| crystal | space group | case | functional | remark | result |
|---|---|---|---|---|---|
| amorphous Si80Sr14Ti6 oxide | - | - | DFT-HSE06 | a learned potential made the glass | calculated Eg (with band tails) 4.836 eV |
| Ru4Ni5 | I4/mmm | on the lattice of Ru4Ir5 | SevenNet-l3i5 (machine-learned potential) | - | elastic constant C44 48.77 GPa; isotropic Poisson ratio (VRH) 0.325; polycrystalline longitudinal elastic wave velocity vl 4.006 km/s; speed of sound (shear waves, polycrystal) 2.041 km/s; Debye temperature from elastic constants 280.9 K |